{"formula": "N3ScW", "sg": "P2_1/m", "case": "interstitial W (W_i)", "xc": "r2SCAN with HSE06 band edges", "remark": "further charges may be stable", "zero-phonon transition energy for hole capture by the q = +3 defect [eV]": 1.46, "structural relaxation energy after a defect of charge +3 captures a hole [eV]": 0.52, "average phonon energy ⟨ħω⟩ for hole trapping at a defect of charge +3 [meV]": 60, "lower bound on the Huang–Rhys factor S for hole capture in charge state +3": 8.6, "crossing-point barrier for nonradiative multiphonon hole capture by the center in charge state +3 [eV]": 0.44, "emission peak energy for radiative hole capture in charge state +3 [eV]": 0.95}